CaMg2As2 (P-3m1), interstitial arsenic, at the defect's most favorable μ limit; r2SCAN with HSE06 band edges (remark: further charges may be stable); formation energy with Fermi level in mid gap 2.71 eV